First-principles data

formula, symmetry, method, remark, volume [Å³/atom]
S2 Se4 Zr3, "R3, no. 146", GFN1-xTB (tight binding), doubtful: it relaxed to a cell whose proportions differ from the given one's by over 8%, 24